Calculated properties

cadmium mercury zinc sulfide (CdHg2ZnS4) (space group No. 8), +4.5% [010]/[100] shear strain
functional: DFT-PBE
strain energy per atom: 2.202 meV per atom
tangential stress: 0.633 GPa

ZnHgSTe (space group No. 25), +4.5% [100]/[001] shear strain
functional: DFT-r2SCAN
strain energy per atom: 4.938 meV per atom
tangential stress: 1.301 GPa

cubic BAs, +3% (001) biaxial strain
functional: PET-OMat-S (machine-learned potential)
strain energy per atom: 20.56 meV per atom
average in-plane normal stress (+ tensile, − compressive): 7.569 GPa

cobalt copper cadmium nitride (Co3Cu3Cd2N2) (space group No. 115), +2.4% biaxial (001) strain at constant perpendicular cell length
functional: DFT-r2SCAN
remark: doubtful
strain energy per atom: 15.50 meV per atom
average in-plane normal stress (+ tensile, − compressive): 8.409 GPa